Computed values

When marcasite iron ditelluride (Pnnm) is calculated with r²SCAN, the G is 80 GPa and the Young's modulus is 188 GPa.